Calculated properties

Q: What does r²SCAN give for strontium-intercalated graphite (SrC6)?
A: The ρ is 3.33 g/cm^3, the cohesive energy (E_coh) is 6.87 eV per atom and the electronic DOS g(EF) is 0.221 per eV per atom.